tetragonal Zr$_{2}$TiCu in P4/mmm, No. 123 was studied in r2SCAN meta-GGA, where its 450 nm reflectance equals 53 %, its 550 nm reflectance equals 61 %, its 633 nm reflectance equals 69 % and its 650 nm reflectance equals 70 %.

Within DFT-LDA, monoclinic Mg$_{4}$HgPbSe$_{4}$Te$_{2}$ in Cm, No. 8 (-1.5% (010) biaxial strain) is found to have an effective mass of electrons of 0.20 m_e.

The O vacancy in alpha-molybdenum trioxide (4c site at fractional coordinates (0.23, 0.25, 0.03), chemical potentials from the compound's predicted decomposition products) was studied in r2SCAN+rVV10 with HSE06 band edges (remark: further charges may be stable), where its defect formation energy with E$_{F}$ halfway between the VBM and CBM equals 0.79 eV.

monoclinic YLuH$_{2}$O$_{2}$S$_{2}$ in Pm, No. 6 was studied in HLE16 (remark: doubtful), where its reciprocal of the direction-averaged inverse hole effective mass equals 1.268 m_e.

tetragonal YScAu$_{4}$ in P4/mmm, No. 123 was studied in r2SCAN meta-GGA, where its Drude plasma frequency equals 4.43 eV, its √⟨v_F²⟩ equals 6.52 ×10⁵ m/s, its interconnect figure of merit ρλ equals 17.2 ×10⁻¹⁶ Ω m², its lowest free-carrier plasma energy equals 4.20 eV, its ħω_p (max) equals 4.54 eV and its ρ$_{0λ}$ along the best axis equals 16.6 ×10⁻¹⁶ Ω m².

Within HSE06 hybrid DFT, tetragonal CaSnS$_{2}$ in P4/mmm, No. 123 (+1.5% (001) biaxial strain) is found to have a strain energy per atom of 4.563 meV atom⁻¹ and a mean biaxial stress (tension positive) of 2.050 GPa.

Within r2SCAN+rVV10, amorphous Sc49Zr30Hf21 oxide (remark: a learned potential made the glass; this method failed its lab check; its conductivities tend to be low) is found to have an Allen-Feldman thermal conductivity at room temperature of 1.02 W m⁻¹ K⁻¹ and an α(300 K) of 0.401 mm²/s.

Substitutional S on the O site in hexagonal In$_{3}$PO$_{4}$ in P6$_{3}$, No. 173 (2b position, fractional coordinates 1/3, 2/3, 0.19) was studied in r2SCAN with HSE06 band edges (remark: further charges may be stable), where its zero-phonon line energy E$_{ZPL}$ for capture of a hole by the defect with charge -2 equals 1.02 eV, its lattice reorganization energy λ (h⁺ capture, initial q = -2) equals 0.28 eV, its average phonon energy for hole capture in charge state -2 equals 18 meV, its classical energy barrier for hole capture by multiphonon emission at charge -2 equals 0.48 eV, its emission peak energy for radiative hole capture in charge state -2 equals 0.74 eV and its emission bandwidth at room temperature for hole capture by a center of charge -2 equals 0.29 eV.

Within r2SCAN meta-GGA, TaRuSb in F-43m is found to have a bulk modulus of 192 GPa.

cubic V$_{3}$PdN in Pm$\bar{3}$m, No. 221 was studied in PET-MAD-S 1.6 (machine-learned potential), where its bulk modulus equals 210 GPa.

Within r2SCAN with HSE06 band edges, substitutional F on the O site in monoclinic NaZnPO$_{4}$ (sodium zinc phosphate) in P2$_{1}$/c, No. 14 (Wyck. 4e, frac. coords [0.42, 0.17, 0.07]) is found to have a (+1/−1) thermodynamic transition level above the valence band edge of 3.97 eV and a (+1/−1) thermodynamic transition level below the conduction band edge of 1.90 eV.

Within r2SCAN+U, rhombohedral Sc$_{2}$AlMoO$_{6}$ in R3, No. 146 is found to have a one-dimensional rms displacement of Sc atoms at 298 K of 0.062 Å, a one-dimensional rms displacement of Al atoms at 298 K of 0.061 Å, a one-dimensional rms displacement of Mo atoms at 298 K of 0.053 Å and a one-dimensional rms displacement of O atoms at 298 K of 0.069 Å.

rhombohedral Rh$_{4}$CuGa$_{3}$ in R$\bar{3}$m, No. 166 was studied in r2SCAN meta-GGA, where its electric field gradient V$_{zz}$ at Cu equals -0.44 ×10²¹ V/m², its Cu quadrupolar asymmetry parameter η$_{Q}$ equals 0.00, its abs(C$_{Q}$) for Cu equals 2.33 MHz and its highest Cu NQR frequency equals 1.16 MHz.

Within r2SCAN meta-GGA, Pd3Zn10 in Cm is found to have a number of electrons in occupied 4d states per Pd atom of 9.6, a Pd 4d-band center vs. E$_{F}$ (occupied states) of -3.44 eV, a number of electrons in occupied 3d states per Zn atom of 10 and a Zn 3d-band center vs. E$_{F}$ (occupied states) of -7.55 eV.

Na$_{2}$MgSi$_{5}$O$_{12}$ clinopyroxene was studied in r2SCAN meta-GGA, where its α$_{e}$ equals 1.98, its binding energy of the electron polaron equals 175 meV, its e⁻ polaron eff. mass equals 0.65 m_e and its average ħω_LO equals 86 meV.

Within r2SCAN meta-GGA, tetragonal Mn$_{4}$Pt$_{15}$Sn in P4/mmm, No. 123 is found to have a Fermi-level DOS including spin-orbit effects of 0.71 per eV per atom.

Within r2SCAN meta-GGA, Ca3Fe2N4 in Imm2 (at 600 K) is found to have a lattice contribution to the thermal conductivity along a within one grain of size 100 nm of 1.3 W m⁻¹ K⁻¹, a b-axis lattice thermal conductivity of a single 100 nm grain of 2.2 W m⁻¹ K⁻¹ and a κ$_{L}$ along c in a single 100 nm grain of 1.1 W m⁻¹ K⁻¹.

Within rVV10, urea phase IV (CH$_{4}$N$_{2}$O) (under 2 GPa) is found to have a longest O–X distance (X = first-shell neighbor) of 1.271 Å and a dilatation ΔV/V of -11.13 %.

Cs3RbBr4 in Cmmm was studied in DFT (PBEsol), where its minimum optical phonon frequency ω$_{min}$ at the Γ point (imaginary modes negative) equals 25.71 cm-1, its average electronic part of the relative permittivity equals 2.640 and its n$_{∞}$ (orientational average) equals 1.625.

Within r2SCAN+rVV10, tetragonal Nb$_{3}$B$_{2}$(100) grown on cubic CsBr(110) (remark: this method failed a lab check: work of separation) is found to have a separation work of 0.93 J m-2.

Within r2SCAN meta-GGA, NiTa8Se8 in Pnma is found to have a number of electrons in occupied 3d states per Ni atom of 8.6, a Ni 3d-band center vs. E$_{F}$ (occupied states) of -2.98 eV, a number of electrons in occupied 5d states per Ta atom of 4.0, a Ta 5d-band center vs. E$_{F}$ (occupied states) of -2.81 eV, a number of electrons in occupied 4p states per Se atom of 4.4 and a Se 4p-band center vs. E$_{F}$ (occupied states) of -4.07 eV.

chalcopyrite copper aluminum disulfide in I$\bar{4}$2d, No. 122 was studied in r2SCAN meta-GGA, where its a-axis CTE at room temperature equals 10.1 10⁻⁶/K, its linear thermal expansion coefficient α$_{b}$ at room temperature equals 10.1 10⁻⁶/K and its axial thermal expansivity α$_{c}$ at room temperature equals 4.6 10⁻⁶/K.

Within r2SCAN+rVV10, Pbam Y4C5(010) on P63/mmc BN(0001) (remark: this method failed a lab check: work of separation) is found to have a separation work of 0.521 J m-2.

Within r2SCAN+U, cubic NaLi$_{2}$Cu$_{3}$Ir$_{2}$O$_{12}$ in Pn$\bar{3}$, No. 201 is found to have a mean atomic volume of 9.9 Å3/atom.